First-principles data

ScZrIn6 (P4/mmm, #123); r²SCAN; quadrupole coupling size (Zr): 4.45 MHz; highest NQR line (Zr): 1.33 MHz
SrFeRuGe2 (I-4m2, #119); r²SCAN; quadrupole coupling size (Ge): 34.8 MHz; highest NQR line (Ge): 5.76 MHz
LiSH (Ama2, #40); r²SCAN; quadrupole coupling size (H): 0.157 MHz; highest NQR line (H): 0.118 MHz; field gradient Vzz (S): 17.7 ×10²¹ V/m²; field gradient's asymmetry (S): 0.11; quadrupole coupling size (S): 29.6 MHz; highest NQR line (S): 14.8 MHz
TiTa2Si6 (C222, #21); r²SCAN; quadrupole coupling size (Ta): 385 MHz; highest NQR line (Ta): 79.0 MHz
LaMgAl (P63/mmc, #194); r²SCAN; quadrupole coupling size (Mg): 0.830 MHz; highest NQR line (Mg): 0.249 MHz; field gradient Vzz (Al): -1.32 ×10²¹ V/m²; field gradient's asymmetry (Al): 0.00; quadrupole coupling size (Al): 4.68 MHz; highest NQR line (Al): 1.41 MHz
Ca2Pd3AlSi4 (P-4m2, #115); r²SCAN; quadrupole coupling size (Al): 3.95 MHz; highest NQR line (Al): 1.18 MHz
La2CuTiSe5 (Cmc21, #36); r²SCAN; quadrupole coupling size (Ti): 16.7 MHz; highest NQR line (Ti): 3.56 MHz
ScMgNi (I4mm); r²SCAN; quadrupole coupling size (Mg): 0.573 MHz; highest NQR line (Mg): 0.172 MHz; field gradient Vzz (Ni): 0.14 ×10²¹ V/m²; field gradient's asymmetry (Ni): 0.00; quadrupole coupling size (Ni): 0.548 MHz; highest NQR line (Ni): 0.274 MHz
Hf2ZrZnN (Cmcm, #63); r²SCAN; quadrupole coupling size (Zr): 44.3 MHz; highest NQR line (Zr): 13.3 MHz; field gradient Vzz (Zn): 6.24 ×10²¹ V/m²; field gradient's asymmetry (Zn): 0.55; quadrupole coupling size (Zn): 18.4 MHz; highest NQR line (Zn): 5.25 MHz
Ba2SrNpS6 (P21/c); r2SCAN+rVV10; quadrupole coupling size (Sr): 9.26 MHz; highest NQR line (Sr): 1.49 MHz
Ca3AuAl3Sn2 (P-62m, #189); r²SCAN; quadrupole coupling size (Al): 3.88 MHz; highest NQR line (Al): 1.15 MHz; field gradient Vzz (Sn): -23.6 ×10²¹ V/m²; field gradient's asymmetry (Sn): 0.00
LiLaF4 (I41/a, #88); r²SCAN; quadrupole coupling size (La): 39.1 MHz; highest NQR line (La): 8.37 MHz; field gradient Vzz (F): -2.44 ×10²¹ V/m²; field gradient's asymmetry (F): 0.17
TaTe4I (P-1, #2); r2SCAN+rVV10; quadrupole coupling size (I): 573 MHz; highest NQR line (I): 170 MHz
Zr6CoGa2H10 (P-62c); r²SCAN; quadrupole coupling size (Ga): 21.0 MHz; highest NQR line (Ga): 10.5 MHz
SbICl6 (P-1, #2); r2SCAN+rVV10; quadrupole coupling size (I): 3264 MHz; highest NQR line (I): 979 MHz
NiPu2ZrS5 (Cmc21); r²SCAN; quadrupole coupling size (Zr): 17.1 MHz; highest NQR line (Zr): 4.69 MHz
Ag3InTiS4 (P-43m, #215); r2SCAN+rVV10; quadrupole coupling size (S): 3.46 MHz; highest NQR line (S): 1.73 MHz
BaCaPt8B2 (P6/mmm, #191); r²SCAN; quadrupole coupling size (Ca): 2.59 MHz; highest NQR line (Ca): 0.555 MHz; field gradient's asymmetry (B): 0.00
MoPd6Cu (P4/mmm, #123); r²SCAN; quadrupole coupling size (Cu): 6.45 MHz; highest NQR line (Cu): 3.22 MHz
Cs3SI (Pnma, #62); r2SCAN+rVV10; quadrupole coupling size (I): 40.6 MHz; highest NQR line (I): 10.8 MHz
CaAu5Ge2 (Immm, #71); r²SCAN; quadrupole coupling size (Ge): 37.3 MHz; highest NQR line (Ge): 6.18 MHz
MgSbSe2Br (C2/m, #12); r2SCAN+rVV10; quadrupole coupling size (Br): 77.2 MHz; highest NQR line (Br): 40.1 MHz
Y3Pt9GaB2 (P-3m1, #164); r²SCAN; quadrupole coupling size (B): 0.229 MHz
Ba3Zr2MoO9 (C2/m, #12); r2SCAN+U; quadrupole coupling size (Mo): 5.38 MHz; highest NQR line (Mo): 1.61 MHz